Li₂Cu₅Si₄O₁₄ [P-1] was studied in Meep, on r2SCAN+U with the gap of HSE06, where its wire-grid polarizer extinction ratio at 248 nm equals 4.9 dB and its wire-grid polarizer transmittance at 248 nm equals 77 %. Within Meep, on r2SCAN with the gap of HSE06, perovskite BiRhO₃ is found to have a wire-grid polarizer extinction ratio at 248 nm of 28.3 dB and a wire-grid polarizer transmittance at 248 nm of 44 %. Li₂Sr₃Bi₃ [Cmcm] (gap: HSE06, wavelength: 248, period: 100, width: 30, height: 150) was studied in Meep, on r2SCAN+rVV10, where its wire-grid polarizer extinction ratio at 248 nm equals 21.2 dB and its wire-grid polarizer transmittance at 248 nm equals 45 %.